DFT results

Within PBEsol+DMFT at 600 K with U = 6.2 eV, paramagnetic, tetragonal Ba4Sc2Cr4HfV2As2O8 [P4/mmm] (u: 6.2, double counting: following, bands: pbesol, kelvin: 600) is found to have a paramagnetic DMFT band gap of 0.0 eV, a largest screened local moment along one axis from paramagnetic DMFT of 2.42 μB and a largest DMFT instantaneous local moment m_inst along the spin quantisation axis of 3.07 μB.
tetragonal NiPd6Tl [P4/mmm] (double counting: fixed, bands: r2scan, kelvin: 600) was studied in r2SCAN+DMFT at 600 K with a fixed double counting, paramagnetic, where its paramagnetic DMFT band gap equals 0.0 eV, its DMFT mass enhancement equals 1.38, its DMFT Sommerfeld coefficient per mole of formula units equals 27.3 mJ/(mol K²), its largest screened local moment along one axis from paramagnetic DMFT equals 0.64 μB and its largest DMFT instantaneous local moment m_inst along the spin quantisation axis equals 1.04 μB.
orthorhombic Sc2ZrFe3Ge3 [Pnma] (double counting: fixed, bands: pbesol, kelvin: 600) was studied in PBEsol+DMFT at 600 K with a fixed double counting, paramagnetic, where its paramagnetic DMFT band gap equals 0.0 eV, its largest screened local moment along one axis from paramagnetic DMFT equals 1.68 μB and its largest DMFT instantaneous local moment m_inst along the spin quantisation axis equals 2.28 μB.
Within r2SCAN+DMFT at 600 K with a fixed double counting, paramagnetic, hexagonal Ti5Si3 is found to have a paramagnetic DMFT band gap of 0.0 eV and a DMFT mass enhancement of 1.18. In experiments on it, the band gap is 0 eV (metallic, no gap).
Within r2SCAN+DMFT at 600 K with U = 4.5 eV and a fixed double counting, paramagnetic, orthorhombic Nb2V10Au3Hg [Pmmm] (u: 4.5, double counting: fixed, bands: r2scan, kelvin: 600) is found to have a paramagnetic DMFT band gap of 0.0 eV, a DMFT mass enhancement of 1.42, a DMFT Sommerfeld coefficient per mole of formula units of 100.5 mJ/(mol K²), a largest screened local moment along one axis from paramagnetic DMFT of 0.51 μB and a largest DMFT instantaneous local moment m_inst along the spin quantisation axis of 1.95 μB.
tetragonal Cr3Th4N8 [I4/mmm] (double counting: following, bands: pbesol, kelvin: 600) was studied in PBEsol+DMFT at 600 K, paramagnetic, where its paramagnetic DMFT band gap equals 0.0 eV, its largest screened local moment along one axis from paramagnetic DMFT equals 1.56 μB and its largest DMFT instantaneous local moment m_inst along the spin quantisation axis equals 2.33 μB.
Within PBEsol+DMFT at 600 K with a fixed double counting, paramagnetic, hexagonal Hf2Mn3Co [P63/mmc] (double counting: fixed, bands: pbesol, kelvin: 600) is found to have a paramagnetic DMFT band gap of 0.0 eV, a DMFT mass enhancement of 3.04, a DMFT Sommerfeld coefficient per mole of formula units of 76.1 mJ/(mol K²), a long-time local moment from DMFT of 1.78 μB and an equal-time local moment from DMFT of 2.65 μB.
tetragonal LaYCo2C2 [P42/mcm] was studied in PBEsol+DMFT at 600 K with a fixed double counting, paramagnetic, where its paramagnetic DMFT band gap equals 0.0 eV, its DMFT mass enhancement equals 2.49, its DMFT Sommerfeld coefficient per mole of formula units equals 42.1 mJ/(mol K²), its largest DMFT instantaneous local moment m_inst along the spin quantisation axis equals 1.56 μB and its largest screened local moment along one axis from paramagnetic DMFT equals 0.73 μB.
Within r2SCAN+DMFT at 600 K with a fixed double counting, paramagnetic, tetragonal Co4Rh7Zn2Ga6Ge [P4/mmm] (double counting: fixed, bands: r2scan, kelvin: 600) is found to have a paramagnetic DMFT band gap of 0.0 eV, a largest screened local moment along one axis from paramagnetic DMFT of 0.91 μB and a largest DMFT instantaneous local moment m_inst along the spin quantisation axis of 1.57 μB.
Within PBEsol+DMFT at 600 K with a fixed double counting, paramagnetic, orthorhombic Nb4GaC2 [Cmcm] is found to have a paramagnetic DMFT band gap of 0.0 eV, a DMFT mass enhancement of 1.08, a DMFT Sommerfeld coefficient per mole of formula units of 8.1 mJ/(mol K²), a largest DMFT instantaneous local moment m_inst along the spin quantisation axis of 1.69 μB and a largest screened local moment along one axis from paramagnetic DMFT of 0.09 μB.
trigonal NbMn2C2 [P-3] (double counting: fixed, bands: r2scan, kelvin: 600) was studied in r2SCAN+DMFT at 600 K with a fixed double counting, paramagnetic, where its paramagnetic DMFT band gap equals 0.0 eV, its largest screened local moment along one axis from paramagnetic DMFT equals 0.50 μB and its largest DMFT instantaneous local moment m_inst along the spin quantisation axis equals 1.95 μB.
hexagonal Sc2Mo3Mn4Ga3C6 [P-62m] (double counting: fixed, bands: r2scan, kelvin: 600) was studied in r2SCAN+DMFT at 600 K with a fixed double counting, paramagnetic, where its paramagnetic DMFT band gap equals 0.0 eV and its largest DMFT instantaneous local moment m_inst along the spin quantisation axis equals 2.43 μB.
Within r2SCAN+DMFT at 600 K with a fixed double counting, paramagnetic, tetragonal FeCu [P4/mmm] (double counting: fixed, kelvin: 600) is found to have a paramagnetic DMFT band gap of 0.0 eV, a largest screened local moment along one axis from paramagnetic DMFT of 2.07 μB and a largest DMFT instantaneous local moment m_inst along the spin quantisation axis of 2.47 μB.
orthorhombic Mn2ZnN [Cmcm] (double counting: fixed, bands: r2scan, kelvin: 600) was studied in r2SCAN+DMFT at 600 K with a fixed double counting, paramagnetic, where its paramagnetic DMFT band gap equals 0.0 eV, its largest screened local moment along one axis from paramagnetic DMFT equals 2.53 μB and its largest DMFT instantaneous local moment m_inst along the spin quantisation axis equals 3.01 μB.
Ti2BC [Cmcm] was studied in r2SCAN+DMFT at 600 K with a fixed double counting, paramagnetic, where its paramagnetic DMFT band gap equals 0.0 eV, its DMFT mass enhancement equals 1.11, its DMFT Sommerfeld coefficient per mole of formula units equals 3.5 mJ/(mol K²), its largest DMFT instantaneous local moment m_inst along the spin quantisation axis equals 1.54 μB and its largest screened local moment along one axis from paramagnetic DMFT equals 0.07 μB.
hexagonal TiMnGe [P-62m] (double counting: fixed, bands: r2scan, kelvin: 600) was studied in r2SCAN+DMFT at 600 K with a fixed double counting, paramagnetic, where its paramagnetic DMFT band gap equals 0.0 eV, its largest screened local moment along one axis from paramagnetic DMFT equals 1.33 μB and its largest DMFT instantaneous local moment m_inst along the spin quantisation axis equals 2.37 μB.
cubic Ta3Al2C [P4132] was studied in PBEsol+DMFT at 600 K with a fixed double counting, paramagnetic, where its paramagnetic DMFT band gap equals 0.0 eV, its DMFT mass enhancement equals 1.06, its DMFT Sommerfeld coefficient per mole of formula units equals 3.9 mJ/(mol K²), its largest DMFT instantaneous local moment m_inst along the spin quantisation axis equals 1.66 μB and its largest screened local moment along one axis from paramagnetic DMFT equals 0.07 μB.
Within r2SCAN+DMFT at 600 K with a fixed double counting, paramagnetic, V3Mn6C [I4/mmm] (double counting: fixed, bands: r2scan, kelvin: 600) is found to have a paramagnetic DMFT band gap of 0.0 eV, a largest screened local moment along one axis from paramagnetic DMFT of 1.55 μB and a largest DMFT instantaneous local moment m_inst along the spin quantisation axis of 2.52 μB.
LaCo2Ni3 [Pmma] (double counting: fixed, bands: pbesol, kelvin: 600) was studied in PBEsol+DMFT at 600 K with a fixed double counting, paramagnetic, where its paramagnetic DMFT band gap equals 0.0 eV, its DMFT mass enhancement equals 2.37, its DMFT Sommerfeld coefficient per mole of formula units equals 86.2 mJ/(mol K²), its largest screened local moment along one axis from paramagnetic DMFT equals 0.99 μB and its largest DMFT instantaneous local moment m_inst along the spin quantisation axis equals 1.63 μB.
tetragonal MnCo3Ga4 [P4/mmm] was studied in PBEsol+DMFT at 600 K with a fixed double counting, paramagnetic, where its paramagnetic DMFT band gap equals 0.0 eV, its largest DMFT instantaneous local moment m_inst along the spin quantisation axis equals 3.01 μB and its largest screened local moment along one axis from paramagnetic DMFT equals 2.58 μB.
Within PBEsol+DMFT at 600 K with a fixed double counting, paramagnetic, Ti5Si4 [Pnma] is found to have a paramagnetic DMFT band gap of 0.0 eV, a DMFT mass enhancement of 1.20, a DMFT Sommerfeld coefficient per mole of formula units of 14.3 mJ/(mol K²), a largest DMFT instantaneous local moment m_inst along the spin quantisation axis of 1.65 μB and a largest screened local moment along one axis from paramagnetic DMFT of 0.10 μB.
tetragonal CoTa2O7 [I-4m2] (j: 1.1, double counting: following, bands: r2scan, kelvin: 600) was studied in r2SCAN+DMFT at 600 K with J = 1.1 eV, paramagnetic, where its paramagnetic DMFT band gap equals 0.0 eV, its largest screened local moment along one axis from paramagnetic DMFT equals 0.98 μB and its largest DMFT instantaneous local moment m_inst along the spin quantisation axis equals 1.62 μB.
trigonal ZrTiCr4 [P-3m1] was studied in PBEsol+DMFT at 600 K with a fixed double counting, paramagnetic, where its paramagnetic DMFT band gap equals 0.0 eV, its DMFT mass enhancement equals 1.28, its DMFT Sommerfeld coefficient per mole of formula units equals 11.6 mJ/(mol K²), its largest DMFT instantaneous local moment m_inst along the spin quantisation axis equals 2.11 μB and its largest screened local moment along one axis from paramagnetic DMFT equals 0.30 μB.
Ti3AlO [Cmcm] was studied in r2SCAN+DMFT at 600 K with a fixed double counting, paramagnetic, where its paramagnetic DMFT band gap equals 0.0 eV, its DMFT mass enhancement equals 1.20, its DMFT Sommerfeld coefficient per mole of formula units equals 8.0 mJ/(mol K²), its equal-time local moment from DMFT equals 1.602 μB and its long-time local moment from DMFT equals 0.14 μB.
Ti2MnNiGeSi [Pmn21] (double counting: fixed, bands: pbesol, kelvin: 600) was studied in PBEsol+DMFT at 600 K with a fixed double counting, paramagnetic, where its paramagnetic DMFT band gap equals 0.0 eV, its long-time local moment from DMFT equals 1.80 μB and its equal-time local moment from DMFT equals 2.57 μB.
Within r2SCAN+DMFT at 600 K with a fixed double counting, paramagnetic, cubic La2FeGa6 [Fm-3m] (double counting: fixed, bands: r2scan, kelvin: 600) is found to have a paramagnetic DMFT band gap of 0.0 eV, a largest screened local moment along one axis from paramagnetic DMFT of 1.45 μB and a largest DMFT instantaneous local moment m_inst along the spin quantisation axis of 2.16 μB.
Within PBEsol+DMFT at 600 K with a fixed double counting, paramagnetic, orthorhombic Ti3Se [Cmcm] is found to have a paramagnetic DMFT band gap of 0.0 eV, a DMFT mass enhancement of 1.23, a DMFT Sommerfeld coefficient per mole of formula units of 8.8 mJ/(mol K²), a largest DMFT instantaneous local moment m_inst along the spin quantisation axis of 1.67 μB and a largest screened local moment along one axis from paramagnetic DMFT of 0.18 μB.
Within r2SCAN+DMFT at 600 K with a fixed double counting, paramagnetic, orthorhombic Fe6NiRh4Ga [Pmmm] (double counting: fixed, bands: r2scan, kelvin: 600) is found to have a paramagnetic DMFT band gap of 0.0 eV, a largest screened local moment along one axis from paramagnetic DMFT of 2.78 μB and a largest DMFT instantaneous local moment m_inst along the spin quantisation axis of 2.95 μB.
orthorhombic Ti4Cr2AlSn [Pmmm] was studied in PBEsol+DMFT at 600 K with a fixed double counting, paramagnetic, where its paramagnetic DMFT band gap equals 0.0 eV, its equal-time local moment from DMFT equals 3.42 μB and its long-time local moment from DMFT equals 3.00 μB.
orthorhombic CoNiB [Fmmm] (double counting: fixed, bands: r2scan, kelvin: 600) was studied in r2SCAN+DMFT at 600 K with a fixed double counting, paramagnetic, where its paramagnetic DMFT band gap equals 0.0 eV, its largest screened local moment along one axis from paramagnetic DMFT equals 0.30 μB and its largest DMFT instantaneous local moment m_inst along the spin quantisation axis equals 1.45 μB.
Within r2SCAN+DMFT at 600 K with a fixed double counting, paramagnetic, MnFe5 [P63mc] (double counting: fixed, bands: r2scan, kelvin: 600) is found to have a paramagnetic DMFT band gap of 0.0 eV, a largest screened local moment along one axis from paramagnetic DMFT of 3.40 μB and a largest DMFT instantaneous local moment m_inst along the spin quantisation axis of 3.61 μB.
Within PBEsol+DMFT at 600 K with a fixed double counting, paramagnetic, cubic Fe7Co [Im-3m] is found to have a paramagnetic DMFT band gap of 0.0 eV, a largest DMFT instantaneous local moment m_inst along the spin quantisation axis of 2.48 μB and a largest screened local moment along one axis from paramagnetic DMFT of 2.04 μB.